{"formula": "O₂Ti", "sg": "P321, no. 150", "measured": "O2Ti (rutile, P42/mnm): static permittivity = 100 (298 K)", "xc": "hybrid DFT (HSE06)", "static dielectric constant": 127.4}
{"formula": "Ca₃GaNa₃P₄", "sg": "P6₃mc, no. 186", "xc": "DFT (r2SCAN)", "static dielectric constant": 14.4}
{"formula": "FNa₅O₁₆Si₄Sm₄", "sg": "I4̄, no. 82", "xc": "DFT (r2SCAN)", "static dielectric constant": 11.8}
{"formula": "Al₄As₄GaP", "sg": "Imm2, no. 44", "xc": "DFT (r2SCAN)", "static dielectric constant": 10.6}
{"formula": "C8H22Al2F2N2O8P2", "sg": "P-1", "xc": "r²SCAN and r²SCAN+rVV10", "static dielectric constant": 3.9}
{"formula": "BiMgO₃", "sg": "R3̄, no. 148", "xc": "DFT (r2SCAN)", "static dielectric constant": 21.8}
{"formula": "CdSe₄Zn₃", "sg": "P4̄m2, no. 115", "xc": "r²SCAN and r²SCAN+rVV10", "static dielectric constant": 9.6}
{"formula": "F₈OW₂", "sg": "P1, no. 1", "xc": "r²SCAN+U+rVV10 and HSE06", "static dielectric constant": 6.6}